We ran r2SCAN meta-GGA on MgZnO2 (space group P4/mmm) (+1% axial strain in the [110] direction) and found that its volume is 9.6 Å³ per atom.
When CrGeO3(OH) (space group Cc) is calculated with r2SCAN meta-GGA, the volume is 8.5 Å³ per atom.
We ran r2SCAN+rVV10 on LaPoCl (space group P4/nmm) and found that its volume is 29.6 Å³ per atom.
We ran r2SCAN meta-GGA on SrPd2S4 (space group P21/m) and found that its volume is 21.2 Å³ per atom.